P63/mmc C(0001) on Cc Cu2SiS3(010) by r2SCAN+rVV10 with HSE06 band edges (remark: this method failed a lab check: a barrier's change between two metals on one substrate) => electron barrier 0.880 eV, hole barrier 1.63 eV
Au (111)/PbF2 (111) by r2SCAN+rVV10 with HSE06 band edges => electron barrier 3.06 eV
orthorhombic NiSi (111)/rhombohedral Ba2PCl (0001) stack by r2SCAN+rVV10 with HSE06 band edges (remark: this method failed a lab check: a barrier's change between two metals on one substrate) => electron barrier 1.44 eV, hole barrier 0.379 eV
ScB2 on β-Ga2O3(100) by r2SCAN with HSE06 band edges (remark: this method failed its lab check) => electron barrier -0.05 eV, hole barrier 4.24 eV